Computed values

compound & space group & system & method & Drude plasma frequency [eV] \\
\hline
CuAu-type BiLi & - & - & r2SCAN, from the optical spectrum & 8.66 \\
trigonal Ca$_2$C$_6$Te & P$\bar{3}$m1 & wavelength: 633, thickness: 10 & PBE, from the optical spectrum & 4.17 \\
Mg2SbN & P63/mmc & - & r2SCAN+rVV10, from the optical spectrum & 6.49 \\
orthorhombic Tl$_2$PdSr & Cmcm & - & r2SCAN+rVV10, from the optical spectrum & 4.51 \\
trigonal GaMgLi & P3m1 & wavelength: 300, thickness: 10 & PBEsol, from the optical spectrum & 5.87 \\
cubic Ru$_3$TaC & Pm$\bar{3}$m & wavelength: 633, thickness: 10 & PBEsol, from the optical spectrum & 4.27 \\
tetragonal Ga$_2$Ca$_4$N$_3$H & P4mm & - & r2SCAN+rVV10, from the optical spectrum & 3.58 \\
trigonal TaSeS & P3m1 & - & r2SCAN+rVV10, from the optical spectrum & 4.52 \\
Na2Sr2Tl & I4/mmm & wavelength: 633, thickness: 10 & PBEsol, from the optical spectrum & 3.96 \\
cubic LiSb$_2$ & Fm$\bar{3}$m & - & r2SCAN, from the optical spectrum & 10.00 \\
rhombohedral HgCu$_2$Sr$_2$ & R$\bar{3}$m & wavelength: 555, thickness: 10 & PBEsol, from the optical spectrum & 3.94 \\
Li2PbBi & Fm-3m & - & r2SCAN+rVV10, from the optical spectrum & 8.64 \\
rhombohedral Cs$_4$BrF$_2$ & R$\bar{3}$m & - & r2SCAN+rVV10, from the optical spectrum & 1.50 \\
KNaBi2 & P4/mmm & - & r2SCAN+rVV10, from the optical spectrum & 6.83 \\
LiScSi & P-62m & - & r2SCAN, from the optical spectrum & 1.63 \\
cubic SnZnPt & F$\bar{4}$3m & wavelength: 633, thickness: 10 & PBEsol, from the optical spectrum & 7.94 \\